Task: estimate the r²SCAN result for a Mg2Cu/Si(001) Schottky contact.
Answer: interface energy 0.70 J m-2

Task: estimate the r²SCAN result for an Er3Si5/GaSb(110) Schottky contact.
Answer: interface energy -0.36 J m-2

Task: estimate the r²SCAN result for an IrSn/ZnO(0001) Schottky contact.
Answer: interface energy 0.79 J m-2

Q: What does r²SCAN give for a NiSi/CdZnTe2(001) Schottky contact?
A: The interface energy is 1.33 J m-2.

Q: What does r²SCAN give for a NiGe/GaAs(001) Schottky contact?
A: The interface energy is 1.24 J m-2.

Task: estimate the r²SCAN result for a Sc5Si3/AlGaN2(000-1) Schottky contact.
Answer: interface energy -0.67 J m-2

Task: estimate the r²SCAN result for an IrGa/O-terminated diamond(001) Schottky contact.
Answer: interface energy -1.92 J m-2

Q: What does r²SCAN give for a LaZn4/6H-SiC(0001) Schottky contact?
A: The interface energy is 1.72 J m-2.

Task: estimate the r²SCAN result for a NiGa/Si(001) Schottky contact.
Answer: interface energy 0.52 J m-2

Task: estimate the r²SCAN result for a VGe2/AlN(0001) Schottky contact.
Answer: interface energy 2.26 J m-2

Task: estimate the r²SCAN result for a RhGe/diamond(111) Schottky contact.
Answer: interface energy 4.43 J m-2

Task: estimate the r²SCAN result for a RhGe/AlN(0001) Schottky contact.
Answer: interface energy 2.04 J m-2